Q: What does DFT (r2SCAN) give for Ru5W [P-62m]?
A: The density of states within about 0.2 eV of the Fermi level is 0.731 states/eV per atom, the Drude plasma energy (mean over directions) is 5.507 eV, the Drude plasma energy (in the basal plane) is 5.762 eV, the resistivity times mean free path, ρλ (mean over directions) is 8.359 10⁻¹⁶ Ω m², the resistivity times mean free path, ρλ (in the basal plane) is 7.716 10⁻¹⁶ Ω m² and the resistivity times mean free path, ρλ (along c) is 10.03 10⁻¹⁶ Ω m².

Q: What does DFT (r2SCAN) give for CuNi2CoN [P4/mmm]?
A: The reflectance (450 nm) is 33 %, the reflectance (550 nm) is 44 %, the reflectance (633 nm) is 48 % and the reflectance (650 nm) is 49 %.

Task: estimate the DFT-PBEsol result for Ti5W4 [I4/mmm].
Answer: density of states within about 0.2 eV of the Fermi level 1.429 states/eV per atom

Q: What does DFT (r2SCAN) give for Y4GaCTe [Cmcm]?
A: The states at Fermi level with spin-orbit coupling is 0.56 per eV per atom.